1. GaSe, doped with 10^19 cm⁻³ Cd, grown at 900 °C with anion share 1: HSE06 defect energies acceptor level measured from the valence-band edge 0.256 eV